r2SCAN run on H1 O2 Rh1 (space group Pmn21) finished: unit-cell volume = 65.84 Å³, number of atoms in the cell = 8
r2SCAN run on Ga2 Ge1 Te1 (space group Aem2) finished: unit-cell volume = 851.1 Å³, number of atoms in the cell = 32
LDA run on Cd4 Mg1 Se2 Te3 (space group I-4m2) finished: unit-cell volume = 613.5 Å³, number of formula units Z = 2
mBEEF run on ZrPd2Sn (space group Fm-3m) finished: unit-cell volume = 282.3 Å³, number of atoms in the cell = 16, volume per atom = 17.64 Å³
PET-OMat-S (machine-learned potential) run on Fe1 Si2 Ta2 (space group P4/mbm) finished: unit-cell volume = 143.0 Å³, number of atoms in the cell = 10, volume per atom = 14.30 Å³
r2SCAN run on Al2 B3 Sb5 (space group Imm2) finished: unit-cell volume (Z = 2) = 445.5 Å³, volume per atom = 22.28 Å³
HSE06 run on Ir3RhP8 (space group P1) finished: unit-cell volume (12 atoms) = 179.4 Å³
PBEsol run on Hf1 N1 (space group P63mc) finished: unit-cell volume = 57.47 Å³, number of atoms in the cell = 4
r2SCAN+U run on Mg1 Mn1 O6 U1 (space group P42nm) finished: unit-cell volume (Z = 2) = 205.4 Å³, volume per atom = 11.41 Å³
PET-OMAD-S (machine-learned potential) run on Cu2HgPbTe4 (space group I-42m) finished: unit-cell volume (16 atoms) = 486.8 Å³, volume per atom = 30.42 Å³
r2SCAN run on Cd2 Sn2 Sr1 (space group P21/m) finished: unit-cell volume (10 atoms) = 282.6 Å³
PBEsol run on Mn1 Ni3 Pd1 (space group I4mm) finished: unit-cell volume = 116.6 Å³, number of atoms in the cell = 10
r2SCAN run on Mo1 Pt1 Si4 Ti2 (space group Pm) finished: unit-cell volume (8 atoms) = 116.7 Å³, volume per atom = 14.59 Å³
BLYP run on B2 YIr (space group Pm-3m) finished: unit-cell volume = 42.30 Å³, number of atoms in the cell = 2, volume per atom = 21.15 Å³
PBEsol run on Ba3 Cu4 La2 O10 (space group I4mm) finished: unit-cell volume = 551.4 Å³, number of atoms in the cell = 38
r2SCAN run on Al3 La4 O10 (space group I4/mmm) finished: unit-cell volume (Z = 2) = 396.1 Å³, volume per atom = 11.65 Å³